Calculated properties

Rh2Al2Bi (space group P-3m1)
functional: r2SCAN+rVV10
volume of the unit cell (5 atoms): 88.05 Å³
volume per atom: 17.61 Å³

CrTaF8 (space group C2/c)
functional: r2SCAN+U
volume of the unit cell: 694.0 Å³
number of formula units Z: 4

RuNiAl2 (space group Fm-3m)
functional: MACE-MPA-0 (machine-learned potential)
volume of the unit cell (Z = 4): 204.3 Å³

WMoSi2C4 (space group P3m1)
functional: OFR2
volume of the unit cell: 92.13 Å³
number of formula units Z: 1

SrLa2SnO6 (space group R32)
functional: DFT (PBE)
volume of the unit cell (hexagonal axes, 30 atoms): 546.2 Å³

Pt2Pb3 (space group P-3m1)
functional: r2SCAN meta-GGA
volume of the unit cell: 122.5 Å³
number of atoms in the cell: 5

Sc6ZrTa (space group Pmm2)
functional: DFT (PBEsol)
volume of the unit cell (8 atoms): 176.6 Å³

RuWCN (space group P63mc)
functional: DFT (PBEsol)
volume of the unit cell (8 atoms): 81.88 Å³

CsPbSnI5 (space group Fmmm)
functional: DFT (PBE)
volume of the unit cell (64 atoms): 2848 Å³

KNbS3 (space group Pm-3m)
functional: SCAN
volume of the unit cell (Z = 1): 113.9 Å³

C8H16N2O8S2 (space group P-1)
functional: rVV10
remark: doubtful: the cell isn't fully relaxed
volume of the unit cell (36 atoms): 324.6 Å³

AgAlTe2 (space group Pmn21)
functional: r2SCAN meta-GGA
volume of the unit cell: 248.4 Å³
number of formula units Z: 2
volume per atom: 31.05 Å³